Calculated properties

1. Nb3MoCo2 (Fmm2, #42): r2SCAN resistivity times mean free path along worst axis 15.7 ×10⁻¹⁶ Ω m²